When GeSbSe3 in R-3, #148 is calculated with r2SCAN+D3(BJ), the cell volume (hexagonal axes) is 804.1 Å³ and the number of atoms in the cell is 30.
When Na2LiF3 in Immm, #71 is calculated with PBE+D3(BJ), the cell volume (Z = 2) is 132.2 Å³ and the volume per atom is 11.01 Å³.
When ordered SrBr0.75Cl1.25 in Pm, #6 is calculated with r2SCAN+D3(BJ), the cell volume is 377.3 Å³ and the number of atoms in the cell is 12.
When Ho2GeCl2 in P-3m1 is calculated with r2SCAN+rVV10, the cell volume is 128.1 Å³ and the number of atoms in the cell is 5.